Calculated properties

According to PET-OMAD-S (machine-learned potential), monoclinic AlNbO4 (space group C2/m) has a unit cell volume of 282.5 Å³ and a number of atoms in the cell of 24.